Au₃Zn₅ in C2/m was studied in r2SCAN meta-GGA, where its energy above the convex hull equals 23 meV/atom, its crystal binding energy relative to isolated atoms equals 2.39 eV atom⁻¹, its D(E_F) equals 0.14 per eV per atom, its band value of the electronic specific heat coefficient equals 2.72 mJ/(mol K²), its crystal density equals 12.04 g cm⁻³ and its E_form (SOC) equals -0.195 eV atom⁻¹.